- monoclinic S6Sb3Tb (space group P2_1/m, #11): r2SCAN+rVV10 nearest neighbours (Sb–S) 2.45 Å, nearest neighbours (Tb–S) 2.80 Å
- Sr5Ru2N7 (space group P-1): r²SCAN nearest neighbours (Ru–N) 1.82 Å, nearest neighbours (Sr–N) 2.53 Å
- NiSbTe (space group P21/c): r²SCAN nearest neighbours (Ni–Sb) 2.57 Å, nearest neighbours (Ni–Te) 2.59 Å
- trigonal As2CoO6 (space group P-31m, #162): r2SCAN+U nearest neighbours (As–O) 1.83 Å, nearest neighbours (Co–O) 2.14 Å